Computed values

[DFT-r2SCAN] GaNi4Sc [F-43m]: unit cell volume = 301.0 Å³, number of formula units Z = 4
[PET-OMAD-S (machine-learned potential)] BaIn2N2Sr [Imma]: unit cell volume (24 atoms) = 525.1 Å³
[SevenNet-0+D3(BJ) (machine-learned potential)] hexagonal barium titanium sulfide [P63/mmc]: unit cell volume (Z = 2) = 223.0 Å³
[DFT-PBEsol] scandium oxysulfide [P-3m1]: unit cell volume = 66.40 Å³, number of formula units Z = 1
[r2SCAN+U] O8V5 [Pbca]: unit cell volume = 514.8 Å³, number of formula units Z = 4
[AM05] Ag5Pb [R32]: unit cell volume (hexagonal axes) = 328.2 Å³, number of formula units Z = 3
[DFT (LDA)] Na2Cl3 [R-3c]: unit cell volume (hexagonal axes, Z = 6) = 647.4 Å³
[DFT-r2SCAN] CaGdO7TaTi [Imma]: unit cell volume = 544.7 Å³, number of atoms in the cell = 44
[DFT (LDA)] bismuth sulfobromide [P21/m]: unit cell volume = 175.2 Å³, number of formula units Z = 2
[DFT-r2SCAN] Ag3Ca4F12 [Im-3]: unit cell volume (38 atoms) = 613.7 Å³
[DFT (LDA)] RuTa3 [P4/mmm]: unit cell volume (Z = 1) = 64.89 Å³
[r2SCAN+SOC] CIn2Sn [P63/mmc]: unit cell volume = 158.9 Å³, number of atoms in the cell = 8
[PBE+D3(BJ)] Pt3Se8Ta [P2/m]: unit cell volume (Z = 1) = 253.0 Å³
[optB88-vdW] Li2AuSn [F-43m]: unit cell volume (Z = 4) = 283.3 Å³
[PET-MAD-S 1.6 (machine-learned potential)] CsCl-type cesium iodide: unit cell volume (Z = 1) = 97.34 Å³, volume per atom = 48.67 Å³
[PBE+U] Fe4LaO8Sr2 [Cmmm]: unit cell volume (Z = 2) = 431.4 Å³
[DFT-HSE06] ordered GaAs0.4Sb0.6 [I-4m2]: unit cell volume (20 atoms) = 529.0 Å³
[DFT-PBEsol] Cd3MgZn4Zr4 [I4mm]: unit cell volume = 451.6 Å³, number of formula units Z = 2
[PET-OMat-S (machine-learned potential)] AsBr5Sn4 [C2/m]: unit cell volume (20 atoms) = 715.4 Å³
[PET-OMat-S (machine-learned potential)] CNNbV [P3m1]: unit cell volume = 40.82 Å³, number of formula units Z = 1
[DFT-PBEsol] I5TlZn2 [C2]: unit cell volume = 613.6 Å³, number of formula units Z = 2, volume per atom = 38.35 Å³
[r2SCAN+rVV10] Cl2GeY2 [P-3m1]: unit cell volume (Z = 1) = 131.1 Å³
[HSE06+D3] Bi3Br7Te [P-3m1]: unit cell volume (Z = 2) = 743.4 Å³, volume per atom = 33.79 Å³
[r2SCAN+D3(BJ)] C4H12F4O2Te2Sn2 [P-1]: unit cell volume (Z = 1) = 323.8 Å³
[SevenNet-0 (machine-learned potential)] CrKLiSe4Ti [P2/m]: unit cell volume = 173.1 Å³, number of formula units Z = 1
[r2SCAN+rVV10] vanadium diselenide [F-43m]: unit cell volume (Z = 16) = 983.0 Å³, volume per atom = 20.48 Å³
[DFT-r2SCAN] Ag4CuLa5 [P4/mmm]: unit cell volume (10 atoms) = 270.3 Å³
[SG4] N4Ta3V [P-6m2]: unit cell volume = 81.05 Å³, number of formula units Z = 1
[DFT-PBEsol] Co3MoRu4 [Cmm2]: unit cell volume (16 atoms) = 198.4 Å³
[r2SCAN+rVV10] Ba2IO4P [Pbca]: unit cell volume = 1425 Å³, number of formula units Z = 8, volume per atom = 22.27 Å³
[AM05] FeInRuTa [F-43m]: unit cell volume = 236.1 Å³, number of atoms in the cell = 16, volume per atom = 14.76 Å³
[r2SCAN+rVV10] As2RaTh [R-3m]: unit cell volume (hexagonal axes, 12 atoms) = 395.3 Å³